First-principles data

In2Ga2BAs5 in I-4m2, +1.5% uniaxial strain along [110] by HSE → theoretical band gap 0.5 eV
Ge2OF2 in C2/m, electrons by HSE06 + SOC → highest power factor over relaxation time (300 K) 14 ×10¹⁰ W/(m K² s), highest power factor over relaxation time (600 K) 39 ×10¹⁰ W/(m K² s), highest power factor over relaxation time (900 K) 55 ×10¹⁰ W/(m K² s)
AlSb in P6₃/mmc, (0001) biaxial strain, ε = +1% by HSEsol (remark: doubtful) → energy relative to the unstrained cell 1.905 meV/atom
AsPd₅Pt in P4/mmm, biaxially strained by +1.5% in the (001) plane, cell otherwise fixed by r²SCAN → theoretical band gap 0.0 eV
BaCeNa₂Se₄ in P2/m by r2SCAN+rVV10 shifted to the HSE06 gap → refractive index at long wavelengths 2.44, electronic permittivity 5.97, refractive index at 589 nm 3.01, birefringence at long wavelengths 0.230, birefringence at 589 nm 0.708, onset of direct absorption at 1 per μm 1.79 eV
Cu₂Ga₂ScY in P-3m1, 9 GPa by GGA-PBEsol → lowest optical phonon at the zone centre (negative if imaginary) 94.99 cm⁻¹
BrCPr₂ in P6₃/mmc by r²SCAN → volume 24 Å³ per atom
Al₂As₃B₂N in Cm by r²SCAN (remark: doubtful: the gap is so narrow that the bands may be crossed or inverted) → theoretical band gap 0.1 eV